[r²SCAN] In2NpSbO8 (space group Cmmm): ΔE_hull = 37 meV atom⁻¹, crystal binding energy relative to isolated atoms = 5.05 eV per atom, theoretical density = 7.63 g/cm^3, DFT+SOC formation energy = -2.184 eV per atom
[r²SCAN] Sr4AuZn (space group #123): ΔE_hull = 36 meV atom⁻¹, crystal binding energy relative to isolated atoms = 2.34 eV per atom, theoretical density = 4.64 g/cm^3, DFT+SOC formation energy = -0.332 eV per atom
[r²SCAN+rVV10] Rb2MgThSe4 (space group #10): ΔE_hull = 37 meV atom⁻¹, crystal binding energy relative to isolated atoms = 4.28 eV per atom, theoretical density = 5.10 g/cm^3, DFT+SOC formation energy = -1.702 eV per atom
[r²SCAN+rVV10] CuIn4AlSe8 (space group #111): ΔE_hull = 8 meV atom⁻¹, crystal binding energy relative to isolated atoms = 3.55 eV per atom, theoretical density = 5.22 g/cm^3
[r²SCAN+rVV10] BaNdAgS3 (space group #63) (remark: 4f levels left out): ΔE_hull = 0.0 meV atom⁻¹, theoretical density = 5.34 g/cm^3
[r²SCAN+rVV10] Ce3Au3Bi4 (space group #220): ΔE_hull = 0.0 meV atom⁻¹, crystal binding energy relative to isolated atoms = 4.30 eV per atom, theoretical density = 11.35 g/cm^3
[r²SCAN+rVV10] PdSCl2 (space group P-1): ΔE_hull = 14 meV atom⁻¹, crystal binding energy relative to isolated atoms = 3.07 eV per atom, theoretical density = 3.91 g/cm^3
[r²SCAN] TlScMo2O8 (space group #164): ΔE_hull = 7 meV atom⁻¹, crystal binding energy relative to isolated atoms = 5.73 eV per atom, theoretical density = 4.35 g/cm^3, DFT+SOC formation energy = -2.374 eV per atom
[r²SCAN] RbCd2F5 (space group #71): ΔE_hull = 29 meV atom⁻¹, crystal binding energy relative to isolated atoms = 3.51 eV per atom, theoretical density = 5.57 g/cm^3
[r²SCAN] PbMgZnF6 (space group #163): ΔE_hull = 19 meV atom⁻¹, crystal binding energy relative to isolated atoms = 4.23 eV per atom, theoretical density = 5.35 g/cm^3, DFT+SOC formation energy = -2.936 eV per atom
[r²SCAN] xenotime-type HoAsO4 (remark: 4f levels left out): ΔE_hull = 0.0 meV atom⁻¹, theoretical density = 6.53 g/cm^3
[r²SCAN+U] Mn2CrNpO8 (space group #35): ΔE_hull = 40 meV atom⁻¹, theoretical density = 6.65 g/cm^3, DFT+SOC formation energy = -2.399 eV per atom